Calculated properties

LDA (VWN) predicts that Hf3SiN4 in Pm-3m, #221 has a calculated band gap of 0.00 eV.

B3LYP predicts that hexagonal ZnSe has a calculated band gap of 2.81 eV. When it is measured, the band gap is 2.8 eV (wurtzite, 300 K, direct).